DFT-r2SCAN predicts that a dilute Ta impurity in Nb4AlC3 MAX phase (remark: it replaces Nb) has an enthalpy of dissolution per solute atom at saturation of -0.02 eV and a ΔV on adding the solute of -0.3 Å³ per solute atom. DFT-r2SCAN predicts that a dilute P impurity in CaCo2Ge2 (I4/mmm) (remark: it replaces Ge) has an enthalpy of dissolution per solute atom at saturation of 0.00 eV and a ΔV on adding the solute of -6.4 Å³ per solute atom. DFT-r2SCAN predicts that a dilute Si solute in Ru9Zn7Sb8 (Fm-3m) (remark: it replaces Zn) has an enthalpy of dissolution per solute atom at saturation of -0.19 eV and a ΔV on adding the solute of -1.6 Å³ per solute atom. DFT-r2SCAN predicts that a dilute Al impurity in YMg2Cu9 (P63/mmc) (remark: it replaces Cu) has an enthalpy of dissolution per solute atom at saturation of 0.14 eV and a ΔV on adding the solute of 3.6 Å³ per solute atom. DFT-r2SCAN gives a dilute Sr impurity in V3GeC (Cmcm) (remark: it replaces Ge) an enthalpy of dissolution per solute atom at saturation of 5.64 eV and a ΔV on adding the solute of 14.9 Å³ per solute atom. DFT-r2SCAN gives a dilute Ge solute in Ti3B4 (Immm) (remark: it replaces B) an enthalpy of dissolution per solute atom at saturation of 2.18 eV and a ΔV on adding the solute of 10.4 Å³ per solute atom. DFT-r2SCAN gives a dilute Zn impurity in CaAuIn2 (Cmcm) (remark: it replaces In) an enthalpy of dissolution per solute atom at saturation of 0.17 eV and a ΔV on adding the solute of -6.8 Å³ per solute atom. DFT-r2SCAN gives a dilute Bi impurity in HoMn4Al8 (I4/mmm) (remark: it replaces Al) an enthalpy of dissolution per solute atom at saturation of 2.20 eV and a ΔV on adding the solute of 13.7 Å³ per solute atom.